crystal; space group; system; theory; remark; result
orthorhombic CuPtRhTi; No. 47; under 6 GPa pressure; HSE12s; -; volume 13.3 Å³/atom
WSSe; Pm; neutral S vacancy (site 2 of 4), 24-atom cell, from the pure elements; PET-OMAD-S+D3(BJ) (machine-learned potential); -; formation energy 3.88 eV
tetragonal AuIn2Nb; No. 123; using the NbCuIn2 cell parameters; r²SCAN; -; "resistivity from phonons at 300 K (in the basal plane) 9.157 μΩ cm; resistivity from phonons at 300 K (along c) 9.194 μΩ cm; electron-phonon coupling constant λ 0.134; electrons' mean free path at 300 K 24.93 nm"
Sm2(CN2)3; C2/m; at 300 K; r²SCAN; -; "lattice thermal conductivity within one 100 nm grain (a) 3.7 W/(m K); lattice thermal conductivity within one 100 nm grain (b) 4.4 W/(m K); lattice thermal conductivity within one 100 nm grain (c) 7.6 W/(m K)"
Cu2WS4(001) covered by Pd7Se4(100); -; -; r2SCAN+rVV10; this method failed a lab check: work of separation; work of separation 0.783 J/m²
orthorhombic BrCoI; No. 24; -; r2SCAN+U; -; volume 35.2 Å³/atom
cubic Laves phase Ru2Sm; -; -; r²SCAN; -; "electrons per atom (filled shells, Sm 5d) 2.2; band centre from the Fermi level (filled shells, Sm 5d) -2.24 eV; electrons per atom (filled shells, Ru 4d) 7.2; band centre from the Fermi level (filled shells, Ru 4d) -2.28 eV"
BaZrV2O8; P-3m1; -; r²SCAN; -; mean electron effective mass 1.40 m_e